With DFT-r2SCAN, we obtain for the (01-12) surface of AgBiO3 (R-3) (ending in O over O and Ag) a surface energy of 0.62 J/m2.
Calculations on BaSrGa2Ge2 (P63/mmc) with DFT-r2SCAN yield a superconducting gap of 1.1 meV, a gap spread of 37 %, a London penetration depth of 90 nm, a coherence length of 46 nm, a Sommerfeld coefficient with phonon enhancement of 11 mJ/(K² mol of formula units) and a states of both spins at Fermi level of 0.38 per eV per atom.
With DFT-r2SCAN, we obtain for the Mössbauer hyperfine parameters of 119Sn in SnLi2N2 (P-3m1, No. 164) an isomer shift against CaSnO3 or SnO2 (Sn) of 0.67 mm/s, a quadrupole splitting (Sn) of -0.11 mm/s, a field gradient Vzz (Sn) of 1.34 ×10²¹ V/m² and a field gradient's asymmetry (Sn) of 0.00.
With r2SCANh, we obtain for Ta4TlLi4Cs7O16 (P1, No. 1) an energy of formation of -2.45 eV/atom.
With DFT-r2SCAN, we obtain for Co5MnSc2B2 (P4/mbm, No. 127) a mean Bader charge (Sc) of 1.54 e, a mean Bader charge (Mn) of 0.37 e, a mean Bader charge (Co) of -0.45 e and a mean Bader charge (B) of -0.60 e.
As measured, ZnSe0.5Te0.5 (alloy, F-43m) has a band gap of 2.3 eV. Calculations on Zn2TeSe (R3m) with r2SCAN+rVV10 yield a calculated band gap of 1.03 eV.
Calculations on a Cd2Cs2S3(111) slab (C2/m, No. 12) with r2SCAN+rVV10 yield a surface energy of 0.33 J/m2.
Calculations on ZnAuAg2 (P4/mmm, No. 123) with DFT-r2SCAN yield a field gradient Vzz (Ag) of -3.50 ×10²¹ V/m², a field gradient's asymmetry (Ag) of 0.91, a field gradient Vzz (Zn) of 1.03 ×10²¹ V/m², a field gradient's asymmetry (Zn) of 0.00, a quadrupole coupling size (Zn) of 3.05 MHz and a highest NQR line (Zn) of 0.914 MHz.
With DFT-r2SCAN, we obtain for a Ru2LaSb2(101) slab (I4/mmm, No. 139) (8.2 Å film) a surface energy of 1.27 J/m2.
Calculations on ScCu2Si2 (I4/mmm) with DFT-r2SCAN yield a colour CIELAB (L*) of 77, a colour CIELAB (a*) of 1, a colour CIELAB (b*) of 2 and a colour CIELAB (C*) of 2.
With DFT-HSE06, we obtain for UCrGa2 (P21/m) a calculated band gap of 0.00 eV.
Calculations on MnAl2Te4 (Fd-3m) with r2SCAN+rVV10 yield a mean electron mass of 0.37 m_e.
Calculations on interstitial Zn in SrZnO2 (Pnma) (in the growth that favours it most) with r2SCAN with HSE06 band edges yield a formation energy with Fermi level in mid gap of 1.83 eV.
With DFT-r2SCAN, we obtain for ordered Ba0.5Ca0.5Sn2 (F-43m, No. 216) a wavelength (dip in reflectance) of 420 nm and a reflectance (dip in reflectance) of 53 %.
Calculations on Ir3Ca2As4 (Fmmm, No. 69) with DFT-r2SCAN yield a field gradient Vzz (Ca) of 1.16 ×10²¹ V/m², a field gradient's asymmetry (Ca) of 0.14, a quadrupole coupling size (Ca) of 1.15 MHz, a highest NQR line (Ca) of 0.246 MHz, a field gradient Vzz (As) of -13.7 ×10²¹ V/m² and a field gradient's asymmetry (As) of 0.14.
Calculations on PrBa2SbO6 (R-3, No. 148) with r2SCAN shifted to the HSE06 gap yield a refractive index at long wavelengths of 1.94, an electronic permittivity of 3.76, a refractive index at 589 nm of 1.97, a birefringence at long wavelengths of 0.017, a birefringence at 589 nm of 0.018 and a Abbe number of 43.
Calculations on Ta2NiS5 (tantalum nickel sulfide) (Cmcm, No. 63) with HSE06 + SOC yield a undoped Seebeck coefficient (a, 300 K) of 76 μV/K, a undoped Seebeck coefficient (a, 900 K) of -28 μV/K and a undoped Seebeck coefficient (b, 300 K) of -170 μV/K.
With PBEsol+SOC, we obtain for a cadmium substitutional on nickel in O1-nickel dioxide (11.1% Cd) (remark: doubtful: the moment doesn't fit the electron count, so bands are partly filled on this k-mesh) a net spin moment of the cell of 0.627 μB, a largest spin moment on one atom of 0.078 μB and a largest orbital moment on one atom, in size of 0.007 μB.
Calculations on PdLaGe2Si (I4mm, No. 107) with DFT-r2SCAN yield an elastic constant (C11) of 155 GPa, an elastic constant (C12) of 76.1 GPa, an elastic constant (C13) of 76.3 GPa, an elastic constant (C33) of 154 GPa, an elastic constant (C44) of 55.7 GPa and an elastic constant (C66) of 43.6 GPa.
Calculations on a neutral arsenic-site vacancy (next to 4 Pd, 2 Ti and 2 Zr) in Pd4TiZrHfAs4 (P1, No. 1) (33-atom cell, from the pure elements) with DFT-PBEsol yield a defect formation energy of 3.12 eV.
With DFT-r2SCAN, we obtain for Pd7As2Te (I4/mmm, No. 139) a states at the Fermi level of 0.47 per eV per atom.
Calculations on Mn13Cu11O32 (C2/m, No. 12) with r2SCAN+U yield a magnetisation of 0.77 T and a spin polarisation at Fermi level of 100 %.
Calculations on BiAlO3 (C2/m, No. 12) (+2% biaxial strain in the (001) plane, other dimensions held) with DFT-HSE06 yield a mean distance to the nearest neighbour of 1.926 Å, a shortest distance from O to its first shell of neighbours of 1.850 Å and a longest distance from O to its first shell of neighbours of 2.075 Å.
With DFT-r2SCAN, we obtain for BaCuPO4Cl (P212121, No. 19) a bulk modulus of 62 GPa.